Simulation summary

With r2SCAN, we obtain for the (021) facet of C49 ZrSi2 an adsorption energy of F by r2SCAN of -1.539 eV.

Calculations on the (111) facet of HoAl3 in Pm-3m with r2SCAN yield an adsorption energy of F by r2SCAN of -2.034 eV.